When a tetragonal CuAl₂(110)/tetragonal Ta₂Ni(110) junction is calculated with r2SCAN+rVV10, the separation work is 4.81 J/m², the closest atomic contact across the interface is 2.69 Å and the contact potential Vc is 0.52 eV.
When Ni₂FeO₂(BO₃) ludwigite is calculated with HSE06 hybrid DFT, the calculated Eg is 2.77 eV.
When a vacancy of Ge next to interstitial H in alpha-quartz GeO2 (space group P3121) is calculated with HSE06 hybrid DFT (remark: v_Ge–H_i(-3) may not be converged; v_Ge–H_i can rearrange into a lower defect), the charge-state transition level (−/3−) referenced to the VBM is 4.16 eV and the charge-state transition level (−/3−) under the CBM is 1.31 eV.
When NaSrPuCl₆ (space group P-31c) is calculated with r2SCAN+U, the energy above the convex hull is 31 meV atom⁻¹ and the volumetric mass density is 3.49 g/cm3.
We ran r2SCAN+rVV10 on BaAg2GaTe4 (space group I-42m) and found that its average net Bader charge per Ag atom is 0.18 e, its average net Bader charge per Ba atom is 1.42 e, its average net Bader charge per Ga atom is 0.69 e and its average net Bader charge per Te atom is -0.62 e.
We ran HSE06 hybrid DFT on InScCu4 (space group F-43m) and found that its lowest optical phonon frequency at Γ (imaginary shown as negative) is 101.2 1/cm.
We ran r2SCAN meta-GGA on an Al-vacancy complex (Al_Si–Va_Si) in diamond cubic Si and found that its charge-state transition level (+/0) referenced to the VBM is 0.03 eV, its charge-state transition level (0/−) referenced to the VBM is 0.29 eV and its charge-state transition level (−/2−) referenced to the VBM is 0.68 eV.
When Tl₂AgI₃ (space group R-3) is calculated with r2SCAN+rVV10, the cV(298 K) is 0.165 J g⁻¹ K⁻¹.
We ran r2SCAN meta-GGA on NaGdO₂ (space group I4₁/amd) and found that its principal EFG component Vzz at the Na site is 2.26 ×10²¹ V/m², its sodium electric field gradient (EFG) asymmetry parameter is 0.00, its magnitude of the Na quadrupole coupling constant is 5.69 MHz, its highest Na NQR frequency is 2.84 MHz, its principal EFG component Vzz at the Gd site is -4.91 ×10²¹ V/m² and its gadolinium electric field gradient (EFG) asymmetry parameter is 0.00.
When Cu deposited on GaSb(001) is calculated with r2SCAN meta-GGA, the interfacial energy is 0.940 J/m².
We ran r2SCAN meta-GGA on LaPt₃In₃ (space group P6₃/m) and found that its CIE L* is 77, its color coordinate a* is 0.00, its CIELAB b* (+ yellow, − blue) is 8 and its chroma C* is 8.
We ran r2SCAN+rVV10 on the In(101)/ThO₂(111) interface and found that its interlayer distance at the interface is 2.68 Å.
When Rb4BiNp3Te8 (space group R-3m) is calculated with r2SCAN+rVV10 shifted to the HSE06 gap, the real part of the refractive index at 589 nm with the electric field perpendicular to c is 3.25 and the RI at 589 nm (along c) is 2.66.
We ran r2SCAN+U shifted to the HSE06 gap on FeMoO₄Cl (space group P4/nmm) and found that its real part of the refractive index at 589 nm with the electric field perpendicular to c is 2.11 and its RI at 589 nm (along c) is 2.17.
We ran r2SCAN+rVV10 on the (101) surface of SbPO4 (space group P21/m) (ending in O over O and P) and found that its displacement of surface oxygen atoms away from the middle of the slab is -0.63 Å.
When a F atom occupying a Te lattice site in Cu₂In₂TeS₃ (space group C2) is calculated with r2SCAN with HSE06 band edges (remark: further charges may be stable), the charge-state transition level (+/−) referenced to the VBM is 0.98 eV and the charge-state transition level (+/−) under the CBM is 0.06 eV.
When BiSe₂ (space group C2/m) is calculated with HSE06 hybrid DFT, the calculated band gap of the monolayer is 1.80 eV.
We ran r2SCAN meta-GGA on amorphous SiO₂-B₂O₃-Li₂O (molar ratio 85.1:10.3:4.6) (remark: a learned potential made the glass) and found that its static dielectric constant is 4.127.
When LuInSe2 (space group R3m) is calculated with PET-OMAD-S (machine-learned potential), the G_Hill is 20.69 GPa, the Young's modulus E in the Hill approximation is 52.93 GPa, the C11 is 58.52 GPa, the C12 is 23.94 GPa, the C13 is 27.79 GPa and the C33 is 92.95 GPa.
When MgV₂Se₄ (space group C2/m) is calculated with r2SCAN+rVV10, the volumetric mass density is 5.18 g/cm3, the energy relative to competing phases is 12 meV atom⁻¹ and the crystal binding energy relative to isolated atoms is 4.34 eV atom⁻¹.
When β-GeS₂ (space group P2₁/c) is calculated with r2SCAN+rVV10, the average net Bader charge per Ge atom is 1.42 e and the average net Bader charge per S atom is -0.71 e.
When RbTa₈C₄Se₈ (space group R3m) is calculated with r2SCAN meta-GGA, the G is 25 GPa and the elastic modulus is 63 GPa.
When Sc2Ni6C (space group P4/mmm) is calculated with r2SCAN meta-GGA, the principal EFG component Vzz at the Sc site is 0.71 ×10²¹ V/m², the scandium electric field gradient (EFG) asymmetry parameter is 0.00, the magnitude of the Sc quadrupole coupling constant is 3.77 MHz, the highest Sc NQR frequency is 0.808 MHz, the principal EFG component Vzz at the C site is 0.56 ×10²¹ V/m² and the carbon electric field gradient (EFG) asymmetry parameter is 0.00.
When In on the Ga site in Ag₂InGaSe₄ (space group I-4) (in the growth limit that most favours this defect) is calculated with r2SCAN+rVV10 with HSE06 band edges, the E_f(q = 0, EF = E_VBM) is 0.06 eV.
We ran vdW-DF3-opt1 on hcp Fe (space group P6₃/mmc) and found that its lowest optical phonon frequency at Γ (imaginary shown as negative) is 249.7 1/cm.
We ran r2SCAN + SOC on CuGa₂AsS₂ (space group I-4m2) (remark: The undoped crystal's own electrons and holes change the coefficient by 10 μV/K or more up to 10¹⁹ per cm³ at 600 K and up to 10¹⁹ at 900 K, and the second set's often at heavier doping and lower temperature too. Those values, of which some even have their sign reversed, hang on the gap, and on giving electrons and holes the same relaxation time. r2SCAN usually makes a gap too narrow. HSE06 gives these bands a gap of 1.14 eV) and found that its carrier concentration n = p in the undoped material at room temperature is 3.1e+15 per cm³, its carrier concentration n = p in the undoped material at 600 K is 5.1e+17 per cm³ and its carrier concentration n = p in the undoped material at 900 K is 3.9e+18 per cm³.
When LiLa₂MoO₆ (space group P2₁/c) is calculated with r2SCAN+U, the G is 51.7 GPa, the elastic modulus is 133 GPa, the negative ratio of transverse to axial strain is 0.28, the volumetric mass density is 6.27 g/cm3, the bulk modulus (K) is 98.1 GPa and the elastic anisotropy (universal index) is 0.60.
We ran PET-OMat-S (machine-learned potential) on CdMg₄Se₄Te (space group Imm2) and found that its G_Hill is 15.36 GPa, its Young's modulus E in the Hill approximation is 41.10 GPa, its Voigt-Reuss-Hill Poisson ratio ν_VRH is 0.338, its longitudinal sound speed in the polycrystalline material is 4.083 km s⁻¹, its speed of sound (shear waves, polycrystal) is 2.020 km s⁻¹ and its elastic Debye temperature θD is 220.2 K.
When CrNbO₄ (space group I4₁md) is calculated with r2SCAN meta-GGA, the maximum local moment m_max is 2.37 Bohr magnetons, the spontaneous magnetization is 0.00 T and the E(lowest non-FM order) − E(FM) is -3 meV per magnetic atom.
We ran SevenNet-0 (machine-learned potential) on InGaPSb (space group R3m) (remark: without LO-TO splitting) and found that its highest phonon wavenumber at q = 0 (without LO–TO splitting) is 314 1/cm.
When WZrGe2 (space group P-6m2) (on the lattice of WTiGe2) is calculated with r2SCAN+SOC, the average electron speed at the Fermi level is 4.070 10⁵ m/s.
We ran HSE06 hybrid DFT on Si vacancy in Ac3Si2S8I (space group C2/c) (remark: further charges may be stable) and found that its charge-state transition level (2−/4−) referenced to the VBM is 2.69 eV and its charge-state transition level (2−/4−) under the CBM is 1.32 eV.